Calculated properties

Formula & Symmetry & Method & Result \\
\hline
CsCo$_2$MnBr$_8$ (cesium cobalt manganese bromide) & R$\bar{3}$ & r2SCAN+U+rVV10 & hull distance 82 meV/atom; total DOS at the Fermi energy 0.58 per eV per atom; bare linear specific-heat coefficient γ$_b$ 16.4 mJ/(mol K²); density 4.42 g/cm3 \\
Ti$_5$Sb$_3$ (titanium antimonide) & Pnma & DFT (r2SCAN) & hull distance 0.0 meV/atom; cohesive energy E$_c$ 4.44 eV/atom; total DOS at the Fermi energy 0.70 per eV per atom; bare linear specific-heat coefficient γ$_b$ 13.28 mJ/(mol K²); density 6.56 g/cm3; ΔE$_f$ with SOC -0.561 eV/atom \\
Sc$_2$Mn$_{12}$GaGe$_{11}$ (scandium manganese gallium germanide) & P$\bar{6}$m2 & DFT (r2SCAN) & hull distance 10 meV/atom; cohesive energy E$_c$ 3.84 eV/atom; total DOS at the Fermi energy 0.30 per eV per atom; bare linear specific-heat coefficient γ$_b$ 18.7 mJ/(mol K²); density 7.26 g/cm3 \\
LaCo$_6$Si$_6$ (lanthanum cobalt silicide) & P6/mmm & DFT (r2SCAN) & hull distance 259 meV/atom; cohesive energy E$_c$ 4.93 eV/atom; total DOS at the Fermi energy 0.34 per eV per atom; bare linear specific-heat coefficient γ$_b$ 10.3 mJ/(mol K²); density 6.71 g/cm3 \\
La$_5$Bi$_2$O$_{12}$ (lanthanum bismuth oxide) & C2/m & DFT (r2SCAN) & hull distance 83 meV/atom; cohesive energy E$_c$ 5.86 eV/atom; total DOS at the Fermi energy 0.12 per eV per atom; bare linear specific-heat coefficient γ$_b$ 5.5 mJ/(mol K²); density 6.84 g/cm3; ΔE$_f$ with SOC -2.745 eV/atom \\
CaLa$_2$As$_3$ (calcium lanthanum arsenide) & P$\bar{3}$m1 & r2SCAN+rVV10 & hull distance 114 meV/atom; cohesive energy E$_c$ 4.85 eV/atom; total DOS at the Fermi energy 0.90 per eV per atom; bare linear specific-heat coefficient γ$_b$ 12.72 mJ/(mol K²); density 5.25 g/cm3 \\
Cr-Co-Ga compound CrCo$_5$Ga$_4$ & P4/mmm & DFT (r2SCAN) & hull distance 30 meV/atom; cohesive energy E$_c$ 3.97 eV/atom; total DOS at the Fermi energy 0.38 per eV per atom; bare linear specific-heat coefficient γ$_b$ 8.9 mJ/(mol K²); density 8.96 g/cm3 \\
CaMnCoC$_2$ (calcium manganese cobalt carbide) & I$\bar{4}$m2 & DFT (r2SCAN) & hull distance 160 meV/atom; cohesive energy E$_c$ 5.11 eV/atom; total DOS at the Fermi energy 0.51 per eV per atom; bare linear specific-heat coefficient γ$_b$ 6.05 mJ/(mol K²); density 4.94 g/cm3 \\
EuCaAsCl & R3m & r2SCAN+rVV10 & hull distance 30 meV/atom; cohesive energy E$_c$ 4.20 eV/atom; total DOS at the Fermi energy 0.16 per eV per atom; bare linear specific-heat coefficient γ$_b$ 1.52 mJ/(mol K²); density 4.64 g/cm3 \\
LiPt$_2$CdH (lithium platinum cadmium hydride) & P4/mmm & DFT (r2SCAN) & hull distance 21 meV/atom; cohesive energy E$_c$ 3.73 eV/atom; total DOS at the Fermi energy 0.20 per eV per atom; bare linear specific-heat coefficient γ$_b$ 2.35 mJ/(mol K²); density 13.24 g/cm3; ΔE$_f$ with SOC -0.433 eV/atom \\
Fe2Co2NiIrGa2 & P-4m2 & DFT (r2SCAN) & hull distance 36 meV/atom; cohesive energy E$_c$ 4.83 eV/atom; total DOS at the Fermi energy 0.33 per eV per atom; bare linear specific-heat coefficient γ$_b$ 6.24 mJ/(mol K²); density 10.46 g/cm3; ΔE$_f$ with SOC -0.295 eV/atom \\
Ta-Nb-Sn compound TaNb$_2$Sn & Ama2 & DFT (r2SCAN) & hull distance 2 meV/atom; cohesive energy E$_c$ 6.20 eV/atom; total DOS at the Fermi energy 1.23 per eV per atom; bare linear specific-heat coefficient γ$_b$ 11.60 mJ/(mol K²); density 10.83 g/cm3; ΔE$_f$ with SOC -0.182 eV/atom \\
Ta3Nb4Mo2 & C2/m & DFT (r2SCAN) & hull distance 38 meV/atom; cohesive energy E$_c$ 6.82 eV/atom; total DOS at the Fermi energy 1.06 per eV per atom; bare linear specific-heat coefficient γ$_b$ 22.59 mJ/(mol K²); density 11.73 g/cm3; ΔE$_f$ with SOC -0.063 eV/atom \\
Ta-Ga compound Ta$_2$Ga$_3$ & C2/m & DFT (r2SCAN) & hull distance 98 meV/atom; cohesive energy E$_c$ 5.07 eV/atom; total DOS at the Fermi energy 0.38 per eV per atom; bare linear specific-heat coefficient γ$_b$ 4.50 mJ/(mol K²); density 11.66 g/cm3; ΔE$_f$ with SOC -0.186 eV/atom \\
Mg-Zn-Ga compound MgZn$_6$Ga$_8$ & R$\bar{3}$ & DFT (r2SCAN) & hull distance 129 meV/atom; cohesive energy E$_c$ 2.12 eV/atom; total DOS at the Fermi energy 0.30 per eV per atom; bare linear specific-heat coefficient γ$_b$ 10.6 mJ/(mol K²); density 6.00 g/cm3 \\
Ba-Ni-Au compound Ba$_6$NiAu$_3$ & P2$_1$/c & DFT (r2SCAN) & hull distance 59 meV/atom; cohesive energy E$_c$ 3.16 eV/atom; total DOS at the Fermi energy 0.63 per eV per atom; bare linear specific-heat coefficient γ$_b$ 14.8 mJ/(mol K²); density 6.15 g/cm3; ΔE$_f$ with SOC -0.440 eV/atom \\